Crystal	Space group	Functional	Number of electrons in occupied 4p states per Ga atom	Centroid of the occupied Ga 4p PDOS (EF = 0) [eV]
NbPt12Ga3	P4/mmm	r2SCAN meta-GGA	2.1	-4.98